DFT results

compound, symmetry, case, functional, remark, result
Bi₃La₅Br, P6₃/mcm, -, r2SCAN+rVV10, -, n(La 5d) per atom summed over filled states 2.2; mean energy of the filled lanthanum 5d states measured from the Fermi level -1.86 eV; n(La 4f) per atom summed over filled states 0.1; mean energy of the filled lanthanum 4f states measured from the Fermi level -1.70 eV; n(Bi 6s) per atom summed over filled states 1.6; mean energy of the filled bismuth 6s states measured from the Fermi level -10.92 eV
Co₂SiO₄, Pnma, -, PBE0, -, elastic constant C33 305 GPa; elastic constant C44 67.2 GPa; elastic constant C66 52.9 GPa
titanite-type CaGe₂O₅, C2/c, -, r2SCAN+rVV10, -, ΔE_f -2.35 eV atom⁻¹
c-In₂O₃, -, point defect As_O, HSE, further charges may be stable, (3+/+) thermodynamic transition level above the valence band edge 1.95 eV; (3+/+) thermodynamic transition level below the conduction band edge 0.64 eV
NbAlO₄, Cmcm, -, BLYP, -, ΔE_f -2.91 eV atom⁻¹
ZnNaKO₂, C2/c, -, r²SCAN, -, density of states effective mass for electrons 0.37 mₑ; effective DOS N_c (T = 300 K) 5.7e+18 cm^-3; energy separation between the two lowest conduction bands 2.73 eV; effective mass of holes 3.9 mₑ; valence band DOS mass 6.6 mₑ; hole effective density of states (Nv) at room temperature 4.2e+20 cm^-3
Ti₄La₃O₁₂, Amm2, -, r2SCAN+U, -, La 5d contribution to N(E_F) in states per eV per La atom 0.034; La 4f contribution to N(E_F) in states per eV per La atom 0.045; Ti 3d contribution to N(E_F) in states per eV per Ti atom 0.69; O 2p contribution to N(E_F) in states per eV per O atom 0.021
Sr₄Ba₅, I4/mmm, -, r²SCAN, -, ρλ product along the least favorable axis 67.8 ×10⁻¹⁶ Ω m²; spin polarization of the current 24 %
rock-salt InAs(110) surface, -, a half layer of InAs termination above InAs, r²SCAN, -, mean of the two principal surface stresses (tension positive) 0.3 N/m
AsI₃, R3̄, temperature: 300 K, r2SCAN+rVV10, -, κ-weighted median phonon group velocity for transport along the least conductive direction 0.83 km s⁻¹; median phonon scattering time for heat-carrying modes in the direction of poorest heat conduction 8.2 ps
AlCo₄CuSe₈, F4̄3m, -, r²SCAN, -, shear modulus G 50.4 GPa; elastic modulus 129 GPa; Poisson's ratio 0.28; mass per unit volume 6.23 g/cm3; B 97.7 GPa; universal anisotropy 0.18
VBe₂TlF₈, R3̄, -, r2SCAN+U, -, hole effective mass m_h* in the (001) plane 30 mₑ